Computed values

When TiCo (Pm-3m, cubic) is calculated with r²SCAN (remark: doubtful), the magnetic moment is 0.89 μB/formula unit.
We ran RPBE on CrCl₂ (chromium(II) chloride) (Pnnm, orthorhombic) (remark: it relaxed far from the starting structure; in its own antiferromagnetic order) and found that its total magnetic moment per formula unit is 0.00 μB.
When TiVRhGa (F-43m, cubic) is calculated with r2SCAN+D3(BJ), the total magnetic moment per formula unit is 3.00 μ_B.
When V2Se3Te (P3m1) is calculated with GGA-PBE (remark: another spin order may be lower), the net magnetic moment is 1.37 μB per formula unit.
When BaCrP (P4/nmm, tetragonal) is calculated with r2SCAN+rVV10, the total magnetic moment per formula unit is 0.00 μB.
We ran revTPSS on MnGeSb₂TeSe₄ (Cm, monoclinic) (remark: another spin order may be lower) and found that its magnetic moment is 5.01 μB per formula unit.
When Cd3IBr5 (Cm) is calculated with HSE06+D3, the total spin moment is 0.00 μB/formula unit.
We ran GGA-PBEsol on Ca₄Sn₃Ge (Pmm2, orthorhombic) and found that its total magnetic moment per formula unit is 0.00 μ_B.
We ran LDA on ZnNiO₂ (R-3m, rhombohedral) (remark: other calculations of this phase find no net moment) and found that its magnetic moment is 1.99 μB/formula unit.
When CaMnS2O8 (C2/m) is calculated with B3LYP (remark: other calculations of this phase find no net moment), the total magnetic moment per formula unit is 5.00 μ_B.
When Mg₂SnS₄ (Cmmm, orthorhombic) is calculated with r2SCAN+rVV10, the magnetic moment is 0.00 μB per formula unit.
We ran MS2 on RuCo₃Cu₂ (Pmmm, orthorhombic) (remark: another spin order may be lower) and found that its M_tot is 5.86 μB per formula unit.
We ran HSE on V4Nb2MoWSe16 (Amm2) (remark: another spin order may be lower) and found that its net magnetic moment is 4.03 μB/formula unit.
When Hf₂FeIr (P4/mmm, tetragonal) is calculated with r²SCAN, the magnetic moment per formula unit is 1.18 μB.
We ran r²SCAN on Ni₃ScF₁₅ (R32, rhombohedral) and found that its magnetic moment per formula unit is 0.00 μB.
When K₂SrCu (P-3m1, trigonal) is calculated with r²SCAN, the total magnetic moment is 0.00 μB per formula unit.
We ran r2SCAN+rVV10 on PdGaS₃ (Pnma, orthorhombic) and found that its magnetic moment per formula unit is 0.00 μB.
We ran r²SCAN on Ca₂Ru₃O₈ (C2/m, monoclinic) and found that its M_tot is 0.00 μB per formula unit.
We ran r²SCAN on Mg4Mo2O9 (P-3c1) and found that its total magnetic moment per formula unit is 0.00 μ_B.
We ran r²SCAN on Sc₄Pt₇Ga₆ (Im-3m, cubic) and found that its magnetic moment is 0.00 μB per formula unit.
We ran HSE on FeCoB (Ima2) and found that its total magnetic moment is 4.73 μB/formula unit.
We ran revTPSS on FeNiO₂ (P4/mmm, tetragonal) (remark: another spin order may be lower) and found that its net magnetic moment is 6.00 μB per formula unit.
We ran r²SCAN on Sc₂Zn (Pnma, orthorhombic) and found that its net magnetic moment is 0.00 μB/formula unit.
When Zr₂VW (R-3m, rhombohedral) is calculated with PBEsol+SOC, the total magnetic moment is 0.00 μB per formula unit.
When BaNi₄Sb₆ (C2/c, monoclinic) is calculated with GGA-PBE, the net magnetic moment is 0.00 μB/formula unit.
When ReOsB₃ (Pnnm, orthorhombic) is calculated with r²SCAN, the magnetic moment per formula unit is 0.00 μB.
When KCuMgSe₂ (I-4m2, tetragonal) is calculated with r²SCAN, the net moment is 0.00 μB/formula unit.
We ran GGA-PBEsol on Mn₂NCl (P-4m2, tetragonal) (remark: another spin order may be lower) and found that its magnetic moment is 5.07 μB per formula unit.
We ran r²SCAN on CsNiBr₃ (cesium nickel bromide) (P6₃/mmc, hexagonal) (remark: other calculations of this phase find no net moment) and found that its net moment per formula unit is 2.0 μB.
When Hg₂CoPt₃Se₆ (P-3m1, trigonal) is calculated with r²SCAN (remark: the magnetic order is undecided), the magnetic moment is 0.13 μB/formula unit.
When CeNiAl (P-62m, hexagonal) is calculated with GGA-PBE, the M_tot is 0.00 μB per formula unit.
When Sr2K2NiO2Se2 (I4/mmm) is calculated with r²SCAN (remark: another spin order may be lower), the total magnetic moment per formula unit is 1.95 μB.